Simulation summary

GaB₂₆As₂₇ (#119) by DFT (r2SCAN) → net magnetic moment 0.00 μB per formula unit
RhLiRbF₆ (#149) by AM05 → net magnetic moment 1.00 μB per formula unit
ScAgSe₂ (#166) by r2SCAN+rVV10 → net magnetic moment 0.00 μB per formula unit
CoLiCs₂F₆ (#164) by hybrid DFT (HSE06) (remark: doubtful: the run may have ended in a false, metastable or unconverged electronic or spin state) → net magnetic moment 0.00 μB per formula unit
HfReC2 (P63/mmc) by DFT (r2SCAN) (remark: the magnetic order is undecided) → net magnetic moment 0.41 μB per formula unit
RuRbCl₆ (#66) by r2SCAN+rVV10 → net magnetic moment 0.00 μB per formula unit
Tb₂Ca₃Si₃O₁₂ (#230) by DFT (r2SCAN) (remark: 4f moments left out) → net magnetic moment 0.00 μB per formula unit
Co2TcO4(OH)3 (P-3) by r2SCAN+U+rVV10 (remark: the magnetic order is undecided) → net magnetic moment 3.00 μB per formula unit
V2Mn (I4/mmm) by DFT (r2SCAN) (remark: the magnetic order is undecided) → net magnetic moment 0.00 μB per formula unit
TlGaAl2As4 (P-421m) by r2SCAN+rVV10 → net magnetic moment 0.00 μB per formula unit
Os₅Re₄B (#187) by DFT (r2SCAN) → net magnetic moment 0.00 μB per formula unit
NiCuAgO₂ (#62) by PBE+U (remark: another spin order may be lower) → net magnetic moment 2.01 μB per formula unit
BrF₅ (bromine(V) fluoride) (#2) by r2SCAN+rVV10 → net magnetic moment 0.00 μB per formula unit
Sr2V5O9 (P4/mmm) by DFT (r2SCAN) → net magnetic moment 0.2 μB per formula unit
NbTe₂ (niobium(IV) telluride) (#164) by r2SCAN+D4 → net magnetic moment 0.1 μB per formula unit
CrCo3Ni12 (P4/mmm) by DFT (r2SCAN) → net magnetic moment 16.94 μB per formula unit
Sc₂BaOF₆ (#63) by DFT (r2SCAN) → net magnetic moment 0.00 μB per formula unit
cubic zirconium pyrovanadate (#205) by DFT (r2SCAN) → net magnetic moment 0.00 μB per formula unit
Cu₂Se (dicopper selenide) (#90) by r2SCAN+rVV10 → net magnetic moment 0.00 μB per formula unit
ZnCoSr₂O₂S₂ (#156) by LDA+U (remark: other calculations of this phase find no net moment) → net magnetic moment 3.00 μB per formula unit
CuTlPTeSe₂ (#14) by DFT (r2SCAN) → net magnetic moment 0.00 μB per formula unit
Cu₄BrCl₃ (#215) by r2SCAN+rVV10 → net magnetic moment 0.00 μB per formula unit
TiNa₂FCl₄ (#123) by DFT (PBEsol) (remark: another spin order may be lower) → net magnetic moment 1.00 μB per formula unit
calcium metaborate-I by r2SCAN+rVV10 → net magnetic moment 0.00 μB per formula unit
PtCo₄Fe₅ (#123) by DFT (r2SCAN) (remark: another spin order may be lower) → net magnetic moment 22.37 μB per formula unit
BaC2S2O6F6 (C2/c) by r2SCAN+rVV10 → net magnetic moment 0.00 μB per formula unit
Nb4Mn3Fe (Pmmm) by DFT (r2SCAN) → net magnetic moment 0.00 μB per formula unit
BiPd₃ (#194) by DFT (r2SCAN) → net magnetic moment 0.00 μB per formula unit
Sc₂Te₃ (scandium sesquitelluride) (#70) by r2SCAN+rVV10 → net magnetic moment 0.00 μB per formula unit
VIn₂O₅ (#62) by hybrid DFT (HSE06) (remark: the magnetic order is undecided) → net magnetic moment 1.00 μB per formula unit
ReWSe2Te2 (P3m1) by DFT (LDA) → net magnetic moment 0.00 μB per formula unit
Al₂AuLu (#123) by DFT (PBEsol) → net magnetic moment 0.00 μB per formula unit